Calculated properties

formula  symmetry  theory  remark  result
Ba7B4Se13  C2/c  r2SCAN+rVV10  -  magnetic moment per formula unit 0.00 μB
YNiB2  Pnma  r²SCAN  -  total magnetic moment 0.00 μB per formula unit
PdRh3Co6  Amm2  PBEsol  another spin order may be lower  total spin moment per formula unit 10.99 μB
NbVS4  C2/m  LDA  another spin order may be lower  net magnetic moment 1.00 μB/formula unit
ZrCoPb  P-62m  r²SCAN  -  total spin moment 0.00 μB per formula unit
Ba2HgP2  Cmc21  r2SCAN+rVV10  -  magnetic moment 0.00 μB/formula unit
In3ICl2  P21/m  r2SCAN+rVV10  -  magnetic moment 0.00 μB/formula unit
C15 CaIr2  Fd-3m  PBE  -  net moment 0.00 μB/formula unit
CuZr2O5  C2  r²SCAN  -  magnetic moment 0.20 μB per formula unit
In4AsSe  P-3m1  r²SCAN  -  total magnetic moment 0.00 μB/formula unit
Nb3MnP4  P-6m2  r2SCAN+rVV10  the magnetic order is undecided  net moment per formula unit 3.67 μB
CaCu2Al  R-3m  r²SCAN  -  total spin moment per formula unit 0.00 μB
gorceixite (BaAl3(HPO4)(PO4)(OH)6)  Cm  r2SCAN+rVV10  -  total magnetic moment 0.00 μB per formula unit
RhTeCl  C2/m  vdW-DF3-opt2  -  magnetic moment 0.00 μB/formula unit
glaserite-type Tl2MoO4  -  r²SCAN  -  net moment 0.00 μB/formula unit
TiGeO3  R-3  r2SCAN+U+rVV10  -  total spin moment per formula unit 0.00 μB